Simulation summary

Task: estimate the DFT (PBEsol) result for Ta5Ti6NbAl12 (I4/mmm).
Answer: density of states within about 0.4 eV of the Fermi level 0.677 states/eV per atom and energy of mixing from TiNbAl2 and TaTiAl2 in the P4/mmm structure 0.984 meV/atom